| formula | symmetry | case | functional | strain along the (11-20) plane normal [%] |
|---|---|---|---|---|
| NiAs-type PtSn | P63/mmc | (11-20) biaxial strain, ε = +0.8% | r2SCAN | -0.971 |